Within DFT-r2SCAN, tetragonal Ni3 Rh1 Sn4 Sr2 (P-4m2, tetragonal) is found to have a g(E_F) of 0.64 per eV per atom.